When Ru$_{3}$Cr (Pm$\bar{3}$m) is calculated with PBEsol+DMFT, the electronic heat capacity coefficient γ is 14.060 mJ/(mol K²).
When MoTa$_{6}$ (R$\bar{3}$m) is calculated with r2SCAN, the energy above hull is 29 meV/atom, the cohesive energy is 7.67 eV/atom, the states at Fermi level is 1.10 per eV per atom, the unenhanced Sommerfeld coefficient is 18.06 mJ/(mol K²), the density is 15.89 g/cm³ and the formation energy with spin-orbit coupling is -0.049 eV/atom.
When Nb$_{2}$ZrC$_{3}$ (Immm) is calculated with PBEsol+DMFT, the electronic heat capacity coefficient γ is 4.764 mJ/(mol K²).
When In₂AgAsTe₂ (I-4m2, tetragonal) is calculated with r2SCAN+rVV10, the isochoric heat capacity (50 K) is 71.4 J/(mol K), the isochoric heat capacity (100 K) is 115.2 J/(mol K), the isochoric heat capacity (200 K) is 139.2 J/(mol K), the isochoric heat capacity (298 K) is 144.6 J/(mol K), the isochoric heat capacity (600 K) is 148.2 J/(mol K) and the isochoric heat capacity (1000 K) is 149.4 J/(mol K).